{"compound": "cobalt aluminum oxide (CoAlO3)", "space_group": "R-3", "system": "T/K = 300", "method": "r2SCAN+U", "phonon thermal conductivity along the a axis [W/m-K]": 44, "lattice thermal conductivity along the b axis [W/m-K]": 44, "LTC along the c-axis [W/m-K]": 42}
{"compound": "CaTaO2N", "space_group": "Pmc21", "method": "DFT (r2SCAN)", "fixed-lattice el-ph contribution to dE_g/dT at 300 K [meV/K]": -0.30, "explicit (electron-phonon) part of the zero-point shift of Eg [meV]": -341, "fixed-lattice el-ph ΔEg(300 K) including ZPR [meV]": -388}
{"compound": "langasite-type TaGa3Sr3Si2O14", "method": "DFT (r2SCAN)", "remark": "without LO-TO splitting", "highest optical phonon frequency at Γ [cm-1]": 1000}
{"compound": "K2B10O14(OH)4·H2O", "space_group": "P-1", "method": "DFT (r2SCAN)", "electron effective mass mn* (density of states) [m0]": 0.58, "effective DOS Nc (T = 300 K) [cm⁻³]": 1.1e+19, "CB1–CB2 separation [eV]": 0.77, "hole effective mass [m0]": 12, "hole DOS effective mass [m0]": 9.1, "valence-band effective DOS at 300 K [cm⁻³]": 6.9e+20}
{"compound": "Ga3PdHg8Cu4S16", "space_group": "I-4", "method": "DFT (r2SCAN)", "net magnetization [μB/atom]": 0.00}
{"compound": "Zr5BSb3", "space_group": "P63/mcm", "method": "DFT (r2SCAN)", "shear elastic modulus [GPa]": 80.9, "modulus of elasticity [GPa]": 200, "Poisson's coefficient ν": 0.23, "calculated density [g cm⁻³]": 7.64, "inverse volume compressibility [GPa]": 125, "AU": 0.03}
{"compound": "rhodium tin silicide (Rh5SnSi)", "space_group": "P4/mmm", "method": "DFT (r2SCAN)", "reflectivity (450 nm) [%]": 59, "reflectivity (550 nm) [%]": 56, "reflectivity (633 nm) [%]": 62, "reflectivity (650 nm) [%]": 62}
{"compound": "KLiVCl6", "space_group": "C2", "method": "r2SCAN+U+rVV10", "mean Bader effective charge QB of K [e]": 0.88, "mean Bader effective charge QB of Li [e]": 0.91, "mean Bader effective charge QB of V [e]": 1.96, "mean Bader effective charge QB of Cl [e]": -0.62}
{"compound": "MgCd4O5", "space_group": "I-4", "system": "-2.25% uniaxial strain along [001], other dimensions held", "method": "DFT (r2SCAN)", "remark": "without LO-TO splitting", "highest optical phonon frequency at Γ [cm-1]": 540}
{"compound": "La2Au3Sn", "space_group": "Pmm2", "method": "DFT (r2SCAN)", "computed Eg [eV]": 0.00}
{"compound": "PtSn2O6", "space_group": "P42/mnm", "system": "temperature: 300", "method": "hybrid DFT (HSE06)", "κL,c (300 K, BTE, HSE06) [W/m-K]": 54.20}
{"compound": "intermetallic Co4Ni2Al9", "space_group": "R3", "method": "DFT (PBEsol)", "enthalpy of formation [eV/atom]": -0.52}
{"compound": "4H-SiC", "system": "vacant C site neighboring B replacing C (VC–BC)", "method": "hybrid DFT (HSE06)", "(+/0) defect level above the top of the valence band [eV]": 1.94, "(+/0) defect level below the bottom of the conduction band [eV]": 1.20, "(0/-) defect level above the top of the valence band [eV]": 1.98, "(0/-) defect level below the bottom of the conduction band [eV]": 1.16}
{"compound": "intermetallic Gd3Ni6Ga2", "space_group": "Im-3m", "method": "DFT (r2SCAN)", "Gd 5d partial density of states at the Fermi level per eV per Gd atom": 0.39, "Gd 4f partial density of states at the Fermi level per eV per Gd atom": 0.016, "Ni 3d partial density of states at the Fermi level per eV per Ni atom": 0.26, "Ga 4s partial density of states at the Fermi level per eV per Ga atom": 0.018, "Ga 4p partial density of states at the Fermi level per eV per Ga atom": 0.41}
{"compound": "lanthanum phosphide (La2P3)", "space_group": "R-3m", "method": "DFT (r2SCAN)", "reflection dip wavelength λ_dip [nm]": 440, "reflectivity at the dip wavelength [%]": 42}
{"compound": "CuDy3GeS7", "space_group": "P63", "method": "DFT (r2SCAN)", "root-mean-square displacement of Dy along one axis at 0 K [Å]": 0.036, "root-mean-square displacement of Cu along one axis at 0 K [Å]": 0.049, "root-mean-square displacement of Ge along one axis at 0 K [Å]": 0.039, "root-mean-square displacement of S along one axis at 0 K [Å]": 0.050}
{"compound": "intermetallic Mg14CuZn", "space_group": "P-6m2", "method": "DFT (r2SCAN)", "absorptive part of the interband relative permittivity at 3 eV": 3.1, "absorptive part of the interband relative permittivity at 5 eV": 0.69}
{"compound": "C8H6O2N2S4", "space_group": "P-1", "method": "r2SCAN+rVV10", "C11 [GPa]": 20.5, "C12 [GPa]": 13.6, "C13 [GPa]": 10.4, "C22 [GPa]": 23.0, "C23 [GPa]": 5.9, "C33 [GPa]": 38.0}
{"compound": "InAl2AsP2", "space_group": "P3m1", "method": "DFT (r2SCAN)", "lowest zone-center optical phonon frequency (negative if imaginary) [cm-1]": 59.32}
{"compound": "Li3NbO4", "space_group": "I-43m", "method": "DFT (r2SCAN)", "specific heat at constant volume at 298 K [J/g·K]": 0.842}
{"compound": "MgCu2-type Fe2Zr", "system": "(110) face, outermost layer a half layer of Fe, subsurface ZrFe", "method": "DFT (r2SCAN)", "displacement of surface iron atoms away from the middle of the slab [Å]": -0.14}
{"compound": "intermetallic W3Ru", "space_group": "Immm", "method": "optB88-vdW", "enthalpy of formation [eV/atom]": 0.14}
{"compound": "SnAg2BaSe2S2", "space_group": "C2", "method": "r2SCAN+rVV10", "NN Sn–S separation [Å]": 2.40, "NN Ag–S separation [Å]": 2.51, "NN Sn–Se separation [Å]": 2.53, "NN Ag–Se separation [Å]": 2.54, "NN Ba–S separation [Å]": 3.33}
{"compound": "barium hafnium sulfide (Ba2HfS4)", "space_group": "I4/mmm", "system": "(001) plane strained biaxially by -2.25%", "method": "DFT (PBEsol)", "lowest zone-center optical phonon frequency (negative if imaginary) [cm-1]": -38.59}
{"compound": "delta-WO3", "system": "(001) face, outermost layer O, subsurface WO2, from the bulk band edges", "method": "hybrid DFT (HSE06)", "conduction band minimum below the vacuum level [eV]": 6.03, "observed": "WO3 (P21/c): surface electron affinity = 6.4 eV"}
{"compound": "D022 Al3Ta", "method": "DFT (r2SCAN)", "Vzz(Ta) [×10²¹ V/m²]": -22.9, "quadrupole asymmetry parameter for tantalum": 0.00, "magnitude of the Ta quadrupole coupling constant [MHz]": 1759, "highest nuclear quadrupole resonance frequency of tantalum [MHz]": 377}
{"compound": "palladium bismuth antimonide (PdBiSb)", "space_group": "Pmn21", "method": "r2SCAN+rVV10", "hyperbolic bandwidth [eV]": 0.00, "mean imaginary dielectric constant ε₂ due to interband transitions at wavelengths of 800 to 2500 nm": 37}
{"compound": "titanium ruthenium oxide (TiRu7O16)", "space_group": "Immm", "method": "DFT (r2SCAN)", "shear elastic modulus [GPa]": 106, "modulus of elasticity [GPa]": 280}
{"compound": "radium tantalum molybdenum oxide (Ra2TaMoO6)", "space_group": "Fm-3m", "method": "r2SCAN+U", "Vzz(Ra) [×10²¹ V/m²]": -0.02, "quadrupole asymmetry parameter for radium": 0.00, "Vzz(Ta) [×10²¹ V/m²]": -0.113, "quadrupole asymmetry parameter for tantalum": 0.00, "magnitude of the Ta quadrupole coupling constant [MHz]": 8.67, "highest nuclear quadrupole resonance frequency of tantalum [MHz]": 1.86}
{"compound": "strontium ruthenium hydride (Sr2RuH6)", "space_group": "Fm-3m", "system": "conduction electrons", "method": "r2SCAN+SOC", "maximum PF/τ at 300 K [×10¹⁰ W/(m K² s)]": 11, "maximum PF/τ at 600 K [×10¹⁰ W/(m K² s)]": 30, "maximum PF/τ at 900 K [×10¹⁰ W/(m K² s)]": 50}
{"compound": "Ca2Si3S", "space_group": "P-3m1", "method": "DFT (r2SCAN)", "enthalpy of formation [eV/atom]": -1.02}
{"compound": "Ba5Rh2Au", "space_group": "I4/mcm", "method": "DFT (r2SCAN)", "average Bader volume per Ba atom [Å3]": 32.3, "average Bader volume per Rh atom [Å3]": 32.9, "average Bader volume per Au atom [Å3]": 46.7}